## Mg7 Sn1 in I4/mmm, #139, point defect Bi$_{Sn}$, 1 in 9
HSE06 results
ΔE$_{sub}$: 0.0 eV

## La5AlSe8 in I-4, P substituting for Se (site 1 of 2), 1 in 16
r2SCAN results
remark: doubtful
ΔE$_{sub}$: 1.1 eV